{"compound": "TiPbTeO6", "space_group": "P-31c", "method": "r2SCANh", "ΔHf [eV atom⁻¹]": -1.9}
{"compound": "Co3Rh5", "space_group": "P4/mmm", "method": "DFT-PBEsol", "ΔHf [eV atom⁻¹]": 0.1}
{"compound": "Pb2ZnSe2Te", "space_group": "P-3m1", "method": "PET-MAD-S 1.6 (machine-learned potential)", "ΔHf [eV atom⁻¹]": -0.5}
{"compound": "ScZr2Al intermetallic", "space_group": "P4/mmm", "method": "PET-OMAD-S (machine-learned potential)", "ΔHf [eV atom⁻¹]": -0.2}